Ba3Y4O9 [R3]
functional: AM05
remark: doubtful: it includes the strain energy of another functional's geometry
heat of formation: -3.1 eV/atom

YScO2Se [P21/m], O on Se's site
functional: r²SCAN with HSE06 band edges
number of unpaired electrons per defect of charge +1: 1
number of unpaired electrons per defect of charge 0: 0.00
number of unpaired electrons per defect of charge -1: 1

YBO2Se [Cmc21], electrons
functional: HSE06 + SOC
Seebeck coefficient at 300 K and a carrier concentration of 1e+18 cm⁻³: -591 μV K⁻¹
Seebeck coefficient at 300 K and a carrier concentration of 1e+19 cm⁻³: -394 μV K⁻¹
Seebeck coefficient at 300 K and a carrier concentration of 1e+20 cm⁻³: -203 μV K⁻¹
Seebeck coefficient at 300 K and a carrier concentration of 1e+21 cm⁻³: -63 μV K⁻¹

monoclinic Ga2Sr3Ge4 [C2/m, #12]
functional: r²SCAN
imaginary part of the interband dielectric function at 3 eV: 17
imaginary part of the interband dielectric function at 5 eV: 7.7

monoclinic Ba3AsOCl [P21/m, #11]
functional: HSE06
calculated electronic band gap: 2.1 eV

Se2S [C2], interstitial H
functional: r²SCAN+rVV10, against HSE06's band edges
remark: relaxed again to a b axis 14% shorter than its try's
donor energy level below the bottom of the conduction band: 1.17 eV
E_A − E_V: 0.88 eV
deepest defect transition level, from the nearer of the VBM and CBM: 0.88 eV
formation energy of interstitial H⁺ with the Fermi level at the valence band maximum: 0.78 eV

tetragonal V4SbSe8 [I-4m2, #119]
functional: r²SCAN
occupied Se 4p band center relative to the Fermi level: -3.20 eV

monoclinic CdZnP4 [Pc, #7], sheared by +4.5% between the [010] and [001] axes
functional: r²SCAN
softest optical mode frequency at q = 0 (negative if unstable): 67.35 cm-1
mean high-frequency relative permittivity: 8.998
n_avg (long-wavelength limit, mean over directions): 3.000

tetragonal Pd12VTa2 [I4/m, #87]
functional: SevenNet-0 (machine-learned potential)
softest optical mode frequency at q = 0 (negative if unstable): -28.26 cm-1

triclinic U3Ce2O10 [P-1, #2]
functional: r²SCAN+U
density of states at the Fermi level: 0.43 per eV per atom

orthorhombic InPt2Ca3 [Immm, #71]
functional: r²SCAN
3d-projected local density of states at the Fermi level per eV per calcium atom: 0.44
5d-projected local density of states at the Fermi level per eV per platinum atom: 0.17
5s-projected local density of states at the Fermi level per eV per indium atom: 0.056
5p-projected local density of states at the Fermi level per eV per indium atom: 0.80

monoclinic La3Si2O7Cl3 [P21, #4]
functional: r²SCAN
hull distance: 0.0 meV per atom
atomisation energy per atom: 6.32 eV/atom
density: 4.67 g cm⁻³

RbLu(SeO4)2 [P-3]
functional: r²SCAN
hole effective mass m_h* in the (001) plane: 10 mₑ
m_h* (∥ c): 4.8 mₑ

Im-3m V(110) on Pnma MoO3(100)
functional: r²SCAN+rVV10
shortest nearest-neighbour distance across the interface: 1.84 Å
interface dipole: -1.58 eV

monoclinic InFeCsCl6 [C2, #5]
functional: HSE06
calculated electronic band gap: 3.5 eV

tetragonal CrInMgO4 [P4122, #91], at T = 600 K
functional: r²SCAN+U
median heat-carrier MFP: 60 nm
median group velocity of heat-carrying phonons: 3.6 km/s
median phonon lifetime (heat-carrying modes): 14 ps